Q: What does r2SCAN+rVV10 give for GeSb4Se4 [P-3m1]?
A: The ΔEf is -0.18 eV per atom.

Task: estimate the SCAN+rVV10 result for LiBeP [R-3m] (remark: doubtful: the cell isn't fully relaxed).
Answer: ΔEf -0.65 eV per atom